crystal & method & remark & VBO (film relative to the substrate) [eV] & CBO (film relative to the substrate) [eV] \\
\hline
Pnnm RuSb2(101) on P42/mnm SnO2(100), fit 2 & r2SCAN+rVV10 with HSE06 band edges & - & 3.41 & 1.08 \\
P4/nmm ThOSe(001) on P42/ncm AuBr(001) & r2SCAN+rVV10 with HSE06 band edges & - & 0.39 & -0.80 \\
CsBr(110)/hexagonal MoTe$_{2}$(0001) heterojunction, coincidence cell 2 & r2SCAN+rVV10 with HSE06 band edges & - & -1.37 & 2.99 \\
P42/nmc Zn3P2(001) on R-3m NaYS2(10-14) & r2SCAN+rVV10 with HSE06 band edges & - & 2.57 & 0.559 \\
BaB$_{2}$Se$_{6}$(001)/Cu$_{3}$TaTe$_{4}$(100) heterojunction & r2SCAN+rVV10 with HSE06 band edges & - & -1.33 & -0.368 \\
RbDyO$_{2}$(0001)/rhombohedral InSe(0001) heterojunction & r2SCAN+rVV10 with HSE06 band edges & 4f levels left out & 0.778 & 4.69 \\
Au$_{2}$O$_{3}$(010)/OsP$_{2}$(001) heterojunction & r2SCAN+rVV10 with HSE06 band edges & - & -1.09 & 0.0302 \\
SnSb$_{2}$Te$_{4}$(0001)/MgTiO$_{3}$(0001) heterojunction & r2SCAN+rVV10 with HSE06 band edges & - & 1.78 & -3.27 \\
hexagonal CdSe(10-10)/HgI$_{2}$(001) heterojunction & r2SCAN+rVV10 with HSE06 band edges & - & 0.160 & -0.152 \\
Pmc21 ScAlN2(010) [wurtzite (10-10)] on I4/mmm BaO2(001) & r2SCAN+rVV10 with HSE06 band edges & - & 1.13 & 1.49 \\
SrWO$_{4}$(101)/CuInS$_{2}$(101) heterojunction & r2SCAN+rVV10 with HSE06 band edges & - & -2.71 & 2.05 \\
CdSiAs$_{2}$(110)/AlAs(110) heterojunction & HSE06 & not checked against measurements & 0.33 & -0.19 \\
PbSe(100)/MgSe(100) heterojunction & r2SCAN+rVV10 with HSE06 band edges & - & 0.895 & -1.33 \\
In$_{4}$Sn$_{3}$O$_{12}$(001)/tetragonal ZrO$_{2}$(100) heterojunction & r2SCAN+rVV10 with HSE06 band edges & - & -0.53 & -3.44 \\
SrSiO$_{3}$(10-1)/cubic ZrO$_{2}$(111) heterojunction & r2SCAN+rVV10 with HSE06 band edges & - & -1.23 & 0.234 \\
SrTiN$_{2}$(001)/Li$_{3}$NbO$_{4}$(100) heterojunction & r2SCAN+rVV10 with HSE06 band edges & - & 2.79 & -0.773 \\
P63/mmc MoTe2(0001) on C2/m As2Te3(001) & r2SCAN+rVV10 with HSE06 band edges & - & -0.375 & 0.168 \\
GaSb(110)/MgH$_{2}$(100) heterojunction & r2SCAN+rVV10 with HSE06 band edges & - & 3.16 & -1.11 \\
KLaTe$_{2}$(10-14)/CdTe(110) heterojunction & r2SCAN+rVV10 with HSE06 band edges & - & -0.306 & 0.362 \\
F-43m ScPdSb(110) on Cmcm BaZnOS(110) & r2SCAN+rVV10 with HSE06 band edges & - & 1.56 & -1.42 \\
B$_{6}$O(10-11)/Li$_{3}$TaO$_{4}$(010) heterojunction & r2SCAN+rVV10 with HSE06 band edges & - & 2.69 & -0.67 \\
Si(110)/Ga$_{2}$AsP(100) [zincblende (110)] heterojunction, coincidence cell 3 & r2SCAN+rVV10 with dielectric-dependent hybrid r2SCAN band edges & this method missed its lab check & 0.11 & -0.62 \\
Sb$_{2}$S$_{3}$(100)/CuInS$_{2}$(110) heterojunction & r2SCAN+rVV10 with HSE06 band edges & - & -0.611 & -0.0147 \\
Ar(111)/Zr$_{3}$GeO$_{8}$(101) heterojunction, coincidence cell 3 & r2SCAN+rVV10 with HSE06 band edges & - & -4.06 & 0.631 \\
monoclinic HfZrO$_{4}$(001) [ferroelectric hafnia (100)]/MnF$_{2}$(100) heterojunction, coincidence cell 2 & r2SCAN+rVV10 with HSE06 band edges & - & -1.55 & -0.647 \\
F-43m AlAs(100) on Fm-3m NiO(100) & r2SCAN+rVV10 with HSE06 band edges & - & 1.53 & -1.12 \\
AgCl(100)/SrMnO$_{3}$(100) heterojunction & r2SCAN+rVV10 with HSE06 band edges & - & 0.830 & 1.24 \\
GeSe(100)/Nd$_{2}$O$_{2}$S(0001) heterojunction & r2SCAN+rVV10 with HSE06 band edges & 4f levels left out & 1.52 & -1.04 \\
RbTmO$_{2}$(10-14)/hexagonal CdS(11-20) heterojunction & r2SCAN+rVV10 with HSE06 band edges & 4f levels left out & 0.50 & 3.42 \\
SrY$_{2}$O$_{4}$(001)/CdO(100) heterojunction & r2SCAN+rVV10 with HSE06 band edges & - & -0.366 & 4.06 \\
BaWO$_{4}$(001)/Sr$_{2}$TiO$_{4}$(001) heterojunction & r2SCAN+rVV10 with HSE06 band edges & - & -1.71 & 0.968 \\
SrH$_{2}$(100)/ZnSe(110) heterojunction & r2SCAN+rVV10 with HSE06 band edges & - & -0.753 & 1.12 \\